Computed values

When AgAuSn [F-43m] is calculated with DFT (r2SCAN), the unit cell volume is 268.1 Å³ and the number of atoms in the cell is 12.
We ran DFT (r2SCAN) on SrMgRhH6 [F-43m] and found that its unit cell volume (Z = 4) is 366.1 Å³.
We ran DFT (PBEsol) on AlTb$_3$ [Pm$\bar{3}$m] and found that its unit cell volume is 103.4 Å³ and its number of atoms in the cell is 4.
When AlIn$_2$Te$_4$ [I$\bar{4}$2m] is calculated with r2SCAN-L (remark: doubtful: it relaxed to a cell whose proportions differ from the given one's by over 8%), the unit-cell volume is 513.9 Å³ and the number of formula units Z is 2.
We ran r2SCAN+D3(BJ) on Ba$_3$BPO$_3$ [P6$_3$/mmc] and found that its unit-cell volume is 353.1 Å³ and its number of formula units Z is 2.
When Al3PAs2 [Imm2] is calculated with GFN1-xTB (tight binding), the conventional cell volume (Z = 2) is 258.0 Å³ and the volume per atom is 21.50 Å³.
We ran SG4 on Ac$_4$CdZnO$_8$ [Cmmm] and found that its unit cell volume is 433.2 Å³ and its number of formula units Z is 2.
We ran r2SCAN+rVV10 on SnTe$_3$ [P2$_1$/m] and found that its unit-cell volume (Z = 2) is 268.4 Å³.
We ran DFT (PBEsol) on AlInPSb [Pmm2] and found that its unit cell volume is 214.4 Å³ and its number of atoms in the cell is 8.
When Ho2PdZn [P4/mmm] is calculated with SevenNet-l3i5 (machine-learned potential), the unit cell volume is 87.94 Å³, the number of atoms in the cell is 4 and the volume per atom is 21.98 Å³.
When Pd$_3$CoSi$_4$ [Pm] is calculated with DFT (PBEsol), the cell volume (8 atoms) is 109.6 Å³.
We ran DFT (PBE) on In$_2$Mg$_2$Te$_5$ [P1] and found that its conventional cell volume (Z = 1) is 328.0 Å³.
When GePb$_5$ [P3m1] is calculated with PET-OMat-S (machine-learned potential), the volume of the unit cell is 239.9 Å³, the number of atoms in the cell is 6 and the volume per atom is 39.99 Å³.
When carbon bisulfide [P4$_2$/mnm] is calculated with rev-vdW-DF2, the volume of the conventional unit cell (Z = 2) is 157.6 Å³.
We ran DFT (PBEsol) on PbSn4Se5 [I4/m] and found that its unit cell volume is 536.1 Å³ and its number of formula units Z is 2.
When In2GeTe4 [P3] is calculated with r2SCAN+rVV10, the unit cell volume is 1385 Å³, the number of formula units Z is 6 and the volume per atom is 32.97 Å³.
We ran revTPSS on LaCN2Cl [P21/m] and found that its volume of the unit cell (Z = 2) is 159.4 Å³.
When BeCu$_2$GeSe$_4$ [I$\bar{4}$2m] is calculated with hybrid DFT (HSE06), the conventional cell volume is 327.2 Å³ and the number of formula units Z is 2.
When Na3Al2H6F3 [P63/m] is calculated with r2SCAN+rVV10, the cell volume (28 atoms) is 466.5 Å³.
When Ge$_2$H$_6$O$_2$S [Cmcm] is calculated with r2SCAN+D3(BJ)-ATM, the cell volume V (Z = 4) is 618.3 Å³.
We ran DFT (PBEsol) on MnCuSrAs$_2$ [I$\bar{4}$m2] and found that its conventional cell volume is 193.6 Å³, its number of atoms in the cell is 10 and its volume per atom is 19.36 Å³.
We ran r2SCAN+rVV10+SOC on AgCsBr$_2$ [R$\bar{3}$m] and found that its cell volume (hexagonal axes, 12 atoms) is 391.3 Å³.
We ran optB88-vdW on Al$_2$MoW [Pmmm] and found that its unit-cell volume (4 atoms) is 62.73 Å³.
We ran r2SCAN+rVV10 on ZnTlKCl$_4$ [P2$_1$/m] and found that its unit cell volume is 385.6 Å³, its number of formula units Z is 2 and its volume per atom is 27.54 Å³.